Simulation summary

Ag3AsSe4(010) surface (Pmn21) | the study of adsorption in HSE06 (starting from r2SCAN+rVV10's structures) | CO adsorption energy (HSE06): -0.16 eV